Task: estimate the r2SCAN result for Cs4Ca3F10 (space group #139).
Answer: unit cell volume (Z = 2) 669.1 Å³

Q: What does MACE-MPA-0+D3(BJ) (machine-learned potential) give for In2GaP3 (space group #156)?
A: The unit cell volume (Z = 1) is 144.5 Å³ and the volume per atom is 24.08 Å³.

Task: estimate the rVV10 result for Bi2Sb2SSeTe4 (space group #8).
Answer: unit cell volume 647.4 Å³ and number of atoms in the cell 20

Q: What does r2SCAN+rVV10 give for SnPtS3Te (space group P3m1)?
A: The unit cell volume (Z = 1) is 137.9 Å³ and the volume per atom is 22.98 Å³.